First-principles data

With DFT (r2SCAN), we obtain for Ag₂MgSeI₂ (Cmc2₁) a unit cell volume of 776.6 Å³ and a number of formula units Z of 4.